{"compound": "Sc2Zr4N3S3", "space_group": "C2/c", "method": "r²SCAN", "Sc 3d orbital occupancy per atom": 1.7, "occupied Sc 3d band center relative to the Fermi level [eV]": -3.68, "Zr 4d orbital occupancy per atom": 2.7, "occupied Zr 4d band center relative to the Fermi level [eV]": -3.66, "N 2p orbital occupancy per atom": 4.1, "occupied N 2p band center relative to the Fermi level [eV]": -5.28}